{"compound": "Hf2ZrCu4Ge4", "space_group": "Immm", "method": "DFT-r2SCAN", "DOS at the Fermi level (SOC included) [per eV per atom]": 0.41}
{"compound": "Au10Ga2Bi", "space_group": "P-1", "method": "DFT-r2SCAN", "DOS at the Fermi level (SOC included) [per eV per atom]": 0.31}